DFT results

MoP (space group P63/mmc) by PET-OMat-S (machine-learned potential) -> conventional cell volume (Z = 2) 58.10 Å³, volume per atom 14.53 Å³
CdZnSe2 (space group P3m1, No. 156) by DFT-PBEsol -> conventional cell volume 100.8 Å³, number of formula units Z 1
ilmenite NaNbO3 by r²SCAN+D3(BJ)-ATM -> conventional cell volume (hexagonal axes) 379.6 Å³, number of atoms in the cell 30
RbAg3Au2 (space group Cmmm, No. 65) by DFT-r2SCAN -> conventional cell volume 265.1 Å³, number of atoms in the cell 12
Ba5Si3 (space group I4/mcm) by r²SCAN+rVV10 -> conventional cell volume 1176 Å³, number of atoms in the cell 32
ZrTaAu8 (space group P4/m, No. 83) by DFT-PBEsol -> conventional cell volume 173.9 Å³, number of formula units Z 1
beta-NiAl by revPBE -> conventional cell volume (Z = 1) 24.64 Å³, volume per atom 12.32 Å³
Ge7C (space group P3m1, No. 156) by optB88-vdW -> conventional cell volume (Z = 1) 172.7 Å³
CaCuZn2 (space group R3m) by DFT-r2SCAN -> conventional cell volume (hexagonal axes) 235.9 Å³, number of formula units Z 3
B2 TiRu (space group Pm-3m, No. 221) by r²SCAN+D3 -> conventional cell volume 28.40 Å³, number of formula units Z 1
C7H6ClNO2 (space group P-1, No. 2) by r²SCAN+rVV10 -> conventional cell volume 341.4 Å³, number of atoms in the cell 34
KZnP (space group P63/mmc, No. 194) by r²SCAN+rVV10 -> conventional cell volume 142.4 Å³, number of formula units Z 2, volume per atom 23.73 Å³
MgZn13 (space group Fm-3c) by DFT-PBEsol -> conventional cell volume 1724 Å³, number of atoms in the cell 112
Mn3CrP6Te2O24 (space group P1, No. 1) by r²SCAN+U -> conventional cell volume (Z = 1) 464.0 Å³, volume per atom 12.89 Å³
AuInSn2 (space group P-3m1, No. 164) by PET-OMat-S (machine-learned potential) -> conventional cell volume (Z = 1) 114.0 Å³
MgZn2O3 (space group Cc, No. 9) by DFT-PBEsol -> conventional cell volume 283.2 Å³, number of formula units Z 4